First-principles data

Compound  Symmetry  Functional  Result
Ba2CuAsF2  R3m, #160  DFT (r2SCAN)  volume of the conventional unit cell (hexagonal axes) 404.8 Å³; number of formula units Z 3
Fe5Co2Pt2Ni  P2/m  revPBE  unit-cell volume 129.1 Å³; number of formula units Z 1